First-principles data

r2SCAN+U run on SnV5(PO4)6 (space group P1) finished: E_hull = 48 meV/atom, electronic density of states at the Fermi level N(EF) = 0.23 per eV per atom, band-structure Sommerfeld coefficient γ_band = 19.4 mJ/(mol K²), D_calc = 3.56 g/cm³, DFT+SOC formation energy = -2.468 eV/atom
DFT (r2SCAN) run on MgAg4Ga2 (space group Fddd) finished: E_hull = 54 meV/atom, energy of cohesion = 2.72 eV/atom, electronic density of states at the Fermi level N(EF) = 0.22 per eV per atom, band-structure Sommerfeld coefficient γ_band = 3.64 mJ/(mol K²), D_calc = 7.87 g/cm³
PBEsol+DMFT run on Ta2SnVS8 (space group Pmm2) finished: coefficient of the T-linear term in the electronic heat capacity = 34.33 mJ/(mol K²)
r2SCAN+rVV10 run on RbCeCoSe3 (space group Cmcm) finished: E_hull = 19 meV/atom, energy of cohesion = 4.47 eV/atom, electronic density of states at the Fermi level N(EF) = 0.41 per eV per atom, band-structure Sommerfeld coefficient γ_band = 5.82 mJ/(mol K²), D_calc = 5.02 g/cm³